Computed values

crystal & space group & case & theory & remark & result \\
\hline
Co2(SO4)3 & P-1 & - & r2SCAN+U & - & electron density of states mass 16 m_e; effective density of conduction states at 300 K 1.6e+21 per cm³; distance to the next conduction band of its spin 0.10 eV; hole mass 14 m_e; hole density of states mass 12 m_e; effective density of valence states at 300 K 1e+21 per cm³ \\
hexagonal TaWGe & P-62m, hexagonal & - & GGA-PBEsol & - & volume 15.8 Å³/atom \\
orthorhombic LaYAlSi & Amm2, orthorhombic & - & r²SCAN & - & field gradient Vzz (Al) 1.19 ×10²¹ V/m²; field gradient's asymmetry (Al) 1; quadrupole coupling size (Al) 4.22 MHz; highest NQR line (Al) 1.12 MHz; field gradient Vzz (Si) 1.02 ×10²¹ V/m²; field gradient's asymmetry (Si) 0.38 \\
W2N3 & P31 & - & r²SCAN & - & states at Fermi level with spin-orbit coupling 0.03 per eV per atom; cohesive energy with spin-orbit coupling 6.45 eV/atom \\
orthorhombic Pb$_{2}$SeTe & Pmm2, orthorhombic & +0.8% uniaxial strain along [010] & r²SCAN & - & energy relative to the unstrained cell 0.690 meV/atom; uniaxial stress, positive in tension 0.830 GPa \\
triclinic Ag$_{3}$NiNbO$_{5}$ & P-1, triclinic & - & r2SCAN+U & - & volume 13.6 Å³/atom \\
rhombohedral Sr$_{3}$Al$_{2}$O$_{6}$ & R-3, rhombohedral & - & HSE & - & volume 15.3 Å³/atom \\
Ca2Mn2O7 & P-1 & - & r2SCAN+U & - & elastic constant (C11) 189 GPa; elastic constant (C12) 55.4 GPa; elastic constant (C13) 56.1 GPa; elastic constant (C22) 167 GPa; elastic constant (C23) 39.5 GPa; elastic constant (C33) 131 GPa \\
rhombohedral Cs$_{2}$SnHgBr$_{6}$ & R-3, rhombohedral & - & SCAN & doubtful: it includes the strain energy of another functional's geometry & formation energy -1.35 eV/atom \\
Ca2InRuO6 & C2/m & - & r²SCAN & - & elastic constant (C46) -11.0 GPa \\
orthorhombic YRh$_{2}$Al$_{10}$ & Cmcm, orthorhombic & - & r²SCAN & - & volume 16.0 Å³/atom \\
orthorhombic Ba$_{2}$SrAs$_{4}$ & Fdd2, orthorhombic & silicon on the arsenic site ($\mathrm{Si_{As}}$), site 16b at 0.08 0 0.01, in the growth that favours it most & r2SCAN+rVV10 with HSE06 band edges & - & formation energy with Fermi level in mid gap 1.63 eV \\
C14 SrMg2 & P63/mmc & - & r²SCAN & - & electron phonon coupling lambda 0.24; three lowest branches share of lambda 15 %; superconducting temperature 0.00 K; superconducting temperature anisotropic 0.00 K; Sommerfeld coefficient with phonon enhancement 5.4 mJ/(K² mol of formula units); states of both spins at Fermi level 0.61 per eV per atom \\
monoclinic SnMoS$_{4}$ & Cm, monoclinic & - & r2SCAN+rVV10 & - & lowest optical phonon at the zone centre (negative if imaginary) 57.41 cm⁻¹ \\
monoclinic AlTaO$_{4}$ & P2$_{1}$/c, monoclinic & - & r²SCAN & - & rms displacement at 298 K (Al, a) 0.061 Å; rms displacement at 298 K (Al, b) 0.070 Å; rms displacement at 298 K (Al, c) 0.070 Å; rms displacement at 298 K (Ta, a) 0.059 Å; rms displacement at 298 K (Ta, b) 0.063 Å; rms displacement at 298 K (Ta, c) 0.064 Å \\
La2PtAuZn4 & Amm2 & - & r²SCAN & - & elastic constant (C11) 91.9 GPa; elastic constant (C12) 83.2 GPa; elastic constant (C13) 53.4 GPa; elastic constant (C22) 141 GPa; elastic constant (C23) 65.2 GPa; elastic constant (C33) 153 GPa \\